Simulation summary

Calculations on LaBi2 [Cmcm] with PBEsol yield a unit cell volume (12 atoms) of 369.5 Å³ and a volume per atom of 30.79 Å³.